Computed values

Ca2Ti3O8 [No. 12], element: Ti
functional: r2SCAN, harmonic, at constant volume
lattice specific heat at 298 K in the harmonic approximation (r2SCAN): 244 J/(mol K)

Gd3Mg2Au3Al [No. 38]
functional: DFT-r2SCAN
energy above the convex hull: 0.0 meV per atom
atomisation energy per atom: 4.00 eV atom⁻¹
N(EF): 0.63 per eV per atom
unrenormalised electronic heat capacity coefficient: 13.32 mJ/(mol K²)
crystallographic density Dx: 9.35 g/cc
formation energy per atom including spin-orbit coupling: -0.770 eV atom⁻¹

Ca2MgPt2In3 [No. 8]
functional: DFT-r2SCAN
energy above the convex hull: 3 meV per atom
atomisation energy per atom: 3.86 eV atom⁻¹
N(EF): 0.44 per eV per atom
unrenormalised electronic heat capacity coefficient: 8.32 mJ/(mol K²)
crystallographic density Dx: 7.71 g/cc
formation energy per atom including spin-orbit coupling: -0.793 eV atom⁻¹

PdVO4 [No. 109]
functional: DFT-r2SCAN
energy above the convex hull: 89 meV per atom
atomisation energy per atom: 4.93 eV atom⁻¹
N(EF): 0.03 per eV per atom
unrenormalised electronic heat capacity coefficient: 0.42 mJ/(mol K²)
crystallographic density Dx: 5.98 g/cc

amorphous 60.5HfO2-31.4SiO2-8.1Sc2O3 (mol%)
functional: r2SCAN+rVV10
remark: a learned potential made the glass
vibrational entropy (300 K): 2.19 k_B per atom
zero point energy EZP: 78.6 meV per atom

a-Mo44B40Co10W6
functional: DFT-r2SCAN
remark: a learned potential made the glass
vibrational entropy (300 K): 2.66 k_B per atom
zero point energy EZP: 59.9 meV per atom

Ca60Al40 metallic glass
functional: DFT-r2SCAN
remark: a learned potential made the glass
N(EF): 0.63 per eV per atom
bare linear-in-T coefficient of the electronic specific heat: 1.8 ×10⁻⁴ k_B/K per atom

YRh2Ge2 [P4/nmm]
functional: DFT-r2SCAN
energy above the convex hull: 40 meV per atom
atomisation energy per atom: 5.47 eV atom⁻¹
N(EF): 0.53 per eV per atom
unrenormalised electronic heat capacity coefficient: 6.25 mJ/(mol K²)
crystallographic density Dx: 8.34 g/cc

In2CoSn [No. 216]
functional: PBEsol+DMFT
Sommerfeld coefficient γ: 73.84 mJ/(mol K²)

ethylenediammonium tetrachlorocadmate (C2H10CdCl4N2) [No. 14]
functional: r2SCAN+rVV10
entropy of lattice vibrations at 50 K: 42 J/(mol K)
entropy of lattice vibrations at 100 K: 114 J/(mol K)
entropy of lattice vibrations at 200 K: 228 J/(mol K)
entropy of lattice vibrations at 298 K: 308 J/(mol K)
entropy of lattice vibrations at 600 K: 486 J/(mol K)
entropy of lattice vibrations at 1000 K: 656 J/(mol K)

La2Mg15In2 [R-3m]
functional: DFT-r2SCAN
energy above the convex hull: 27 meV per atom
atomisation energy per atom: 2.16 eV atom⁻¹
N(EF): 0.30 per eV per atom
unrenormalised electronic heat capacity coefficient: 13.5 mJ/(mol K²)
crystallographic density Dx: 3.11 g/cc

AgAu5Bi [No. 123]
functional: DFT-r2SCAN
energy above the convex hull: 63 meV per atom
atomisation energy per atom: 3.16 eV atom⁻¹
N(EF): 0.39 per eV per atom
unrenormalised electronic heat capacity coefficient: 6.44 mJ/(mol K²)
crystallographic density Dx: 15.16 g/cc
formation energy per atom including spin-orbit coupling: 0.051 eV atom⁻¹

Co2Ga3 [P-3m1]
functional: DFT-r2SCAN
energy above the convex hull: 33 meV per atom
atomisation energy per atom: 3.76 eV atom⁻¹
N(EF): 0.62 per eV per atom
unrenormalised electronic heat capacity coefficient: 7.35 mJ/(mol K²)
crystallographic density Dx: 8.06 g/cc

CV2 [No. 164], +2.4% axial strain in the [0001] direction
functional: PBEsol+DMFT
Sommerfeld coefficient γ: 2.916 mJ/(mol K²)
experiment: unstrained VC0.5 (alloy, orthorhombic, Pbcn): Sommerfeld coefficient 2.27 mJ/(mol K²)

LaNi4Zn2 [No. 139]
functional: DFT-r2SCAN
energy above the convex hull: 114 meV per atom
atomisation energy per atom: 3.85 eV atom⁻¹
N(EF): 0.62 per eV per atom
unrenormalised electronic heat capacity coefficient: 10.22 mJ/(mol K²)
crystallographic density Dx: 8.46 g/cc

Nb2CN [No. 38]
functional: PBEsol+DMFT
Sommerfeld coefficient γ: 4.176 mJ/(mol K²)